Computed values

When orthorhombic TaNb3P4 (Pmm2) is calculated with DFT-PBE, the cell volume is 127.7 Å³ and the number of formula units Z is 1. When monoclinic Ba2SrAg3O6 (C2/m) is calculated with MACE-MPA-0 (machine-learned potential), the cell volume (Z = 2) is 404.4 Å³. We ran DFT-PBEsol on tetragonal PbTe3 (P4/nmm) and found that its cell volume V is 257.2 Å³ and its number of atoms in the cell is 8. We ran PBE+D3 on β-Ge3N4 (P63/m) and found that its volume of the unit cell (Z = 2) is 178.2 Å³ and its volume per atom is 12.73 Å³.